According to HSE06 with spin–orbit coupling, conduction electrons in BeSe2Zn in P-4m2 has a Seebeck coefficient at 600 K (doping 1e+18 per cm³) of -555 μV/K, a Seebeck coefficient at 600 K (doping 1e+19 per cm³) of -362 μV/K, a Seebeck coefficient at 600 K (doping 1e+20 per cm³) of -190 μV/K and a Seebeck coefficient at 600 K (doping 1e+21 per cm³) of -72 μV/K.
At the DFT-HSE06 level, a vacancy on the Pd sublattice (VPd) in O6P2Pd in C2/c (remark: The perfect crystal gains by a distortion that a defect or a carrier set off in another calculation, so it is probably unstable at 0 K, and these numbers are for the undistorted form) shows a transition level above valence band (0/-1) of 1.25 eV, a transition level below conduction band (0/-1) of 2.65 eV, a transition level above valence band (-1/-2) of 1.31 eV and a transition level below conduction band (-1/-2) of 2.59 eV.
At the DFT-r2SCAN level, the Bi3IrO7(2 2 1) surface in Cmcm shows a surface energy of 0.70 J/m2.
According to DFT-r2SCAN, Sr2Pt(OH)8 in P21/c has an electron mass (at 10° from a) of 1.2 m_e, an electron mass (at 10° from the normal to the ab plane) of 5.3 m_e and an electron mass (along b) of 16 m_e.
At the DFT-HSE06 level, a vacancy on the Mg sublattice (VMg) in ordered Mg0.25Hg0.75S in P-43m shows a transition level above valence band (+4/+2) of 0.71 eV, a transition level below conduction band (+4/+2) of 0.66 eV, a transition level above valence band (+2/0) of 0.88 eV, a transition level below conduction band (+2/0) of 0.48 eV, a transition level above valence band (0/-2) of 0.95 eV and a transition level below conduction band (0/-2) of 0.41 eV.
According to r²SCAN+U, Ba3CuTa2O9 in C2/m has a Curie Weiss temperature of -5.8 K.
According to DFT-r2SCAN, MgSnSr2 in Fm-3m has a mean Bader basin volume (Sr) of 22.7 Å³, a mean Bader basin volume (Mg) of 34.2 Å³ and a mean Bader basin volume (Sn) of 55.0 Å³.
At the DFT-HSE06 level, MgHfO3 (magnesium hafnate) in R-3 (on the lattice of CdHfO3) shows a theoretical smallest direct gap of 5.995 eV.